CaFe2SiC (Cmcm) by r2SCAN → resistivity times mean free path along worst axis 59.1 ×10⁻¹⁶ Ω m²
Ag$_{4}$AuF$_{5}$ (No. 71) by r2SCAN → resistivity times mean free path along worst axis 691 ×10⁻¹⁶ Ω m²
Y$_{2}$CoIrSi$_{4}$ (No. 38) by r2SCAN → resistivity times mean free path along worst axis 40.1 ×10⁻¹⁶ Ω m²
Zr$_{4}$Rh$_{3}$Ge (No. 6) by r2SCAN → resistivity times mean free path along worst axis 35.2 ×10⁻¹⁶ Ω m²
Mg$_{16}$MoAl$_{12}$ (No. 160) by r2SCAN → resistivity times mean free path along worst axis 34.1 ×10⁻¹⁶ Ω m², spin polarisation of current -11 %
GeNb$_{3}$S$_{6}$ (No. 193) by r2SCAN → resistivity times mean free path along worst axis 436 ×10⁻¹⁶ Ω m²
Mg5Ag6Ge (Immm) by r2SCAN → resistivity times mean free path along worst axis 17.1 ×10⁻¹⁶ Ω m²
MgNiZn (Imma) by r2SCAN → resistivity times mean free path along worst axis 23.0 ×10⁻¹⁶ Ω m²
RhV$_{2}$S$_{6}$ (No. 12) by r2SCAN+rVV10 → resistivity times mean free path along worst axis 131 ×10⁻¹⁶ Ω m²
YBi$_{2}$RuO$_{8}$ (No. 65) by r2SCAN → resistivity times mean free path along worst axis 112 ×10⁻¹⁶ Ω m²
NiRh$_{4}$Ga$_{5}$ (No. 123) by r2SCAN → resistivity times mean free path along worst axis 23.3 ×10⁻¹⁶ Ω m²
ZrCoRhSi$_{2}$ (No. 119) by r2SCAN → resistivity times mean free path along worst axis 21.3 ×10⁻¹⁶ Ω m²
Y$_{7}$Rh$_{2}$Te$_{2}$ (No. 44) by r2SCAN → resistivity times mean free path along worst axis 111 ×10⁻¹⁶ Ω m²
Ca$_{8}$ZnSn$_{2}$ (No. 12) by r2SCAN → resistivity times mean free path along worst axis 69.1 ×10⁻¹⁶ Ω m², spin polarisation of current 20 %
Ru$_{2}$Ir$_{3}$ (No. 15) by r2SCAN → resistivity times mean free path along worst axis 6.07 ×10⁻¹⁶ Ω m²
Pa$_{3}$Hg (No. 123) by r2SCAN → resistivity times mean free path along worst axis 8.63 ×10⁻¹⁶ Ω m²
EuMg$_{2}$Si$_{2}$ (No. 139) by r2SCAN → resistivity times mean free path along worst axis 29.7 ×10⁻¹⁶ Ω m², spin polarisation of current 32 %
ErReB$_{4}$ (No. 55) by r2SCAN → resistivity times mean free path along worst axis 42.0 ×10⁻¹⁶ Ω m²
Sc$_{4}$CO$_{2}$N (No. 139) by r2SCAN → resistivity times mean free path along worst axis 19.9 ×10⁻¹⁶ Ω m²
YbGa$_{2}$H$_{2}$ (No. 164) by r2SCAN → resistivity times mean free path along worst axis 59.0 ×10⁻¹⁶ Ω m²
ZrTi2Ni2Pd2As4 (Pm) by r2SCAN → resistivity times mean free path along worst axis 232 ×10⁻¹⁶ Ω m²
LaRuGa (No. 12) by r2SCAN → resistivity times mean free path along worst axis 31.7 ×10⁻¹⁶ Ω m²
Pt$_{3}$GaSi$_{2}$ (No. 11) by r2SCAN → resistivity times mean free path along worst axis 27.8 ×10⁻¹⁶ Ω m²
Zr$_{4}$RhPd (No. 65) by r2SCAN → resistivity times mean free path along worst axis 14.9 ×10⁻¹⁶ Ω m²